Crystal, Symmetry, Method, Unit cell volume (24 atoms) [Å³]
Y6C2NTe3, C2/m, PBEsol, 506.7